Values from experiment

compound, source, Sommerfeld coefficient [mJ/(mol K²)]
"YbInCu4 (F-43m, C15b (AuBe5 type), low-temperature phase below valence transition)", measured, 49.98
Re, measured, 2.35
Nb3Se4, measured, 21.42
"NdFe4As12 (Im-3, filled skutterudite)", measured, 134